Sc2Zr [C2/c] by r2SCAN -> unit cell volume (12 atoms) 289.9 Å³
Co1 Ni1 Pd2 Si4 [Pm, #6] by MACE-MPA-0 (machine-learned potential) -> cell volume (16 atoms) 213.1 Å³, volume per atom 13.32 Å³
titanium [Im3̄m, #229] by EAM (force field) -> volume of the unit cell 33.62 Å³, number of atoms in the cell 2
Co4 Fe1 Ga3 [P4/mmm, #123] by r2SCAN -> unit cell volume 93.12 Å³, number of formula units Z 1
Cu2 Ta1 Ti3 V6 [R3m, #160] by PBEsol -> unit cell volume (hexagonal axes) 506.4 Å³, number of atoms in the cell 36, volume per atom 14.07 Å³
La2AuAgSi2 [P-6m2] by PBEsol -> conventional cell volume 135.8 Å³, number of atoms in the cell 6
Si5 Y1 [R3̄m, #166] by r2SCAN -> volume of the conventional unit cell (hexagonal axes) 2198 Å³, number of atoms in the cell 108
Ag2 Ba1 Sr1 Zn2 [P3̄m1, #164] by PET-OMAD-S (machine-learned potential) -> unit-cell volume 158.1 Å³, number of formula units Z 1
sodium arsenide [Fm3̄m, #225] by optB88-vdW -> volume of the conventional unit cell 360.9 Å³, number of formula units Z 4
O1 Sc6 Sn2 [Fm3̄m, #225] by r2SCAN -> cell volume V 716.4 Å³, number of atoms in the cell 36
aluminum antimonide by PBE+D3 -> cell volume 236.9 Å³, number of formula units Z 4
O9 Sr3 Ti2 Zr1 [P4/mmm, #123] by MACE-MPA-0 (machine-learned potential) -> cell volume V 197.3 Å³, number of atoms in the cell 15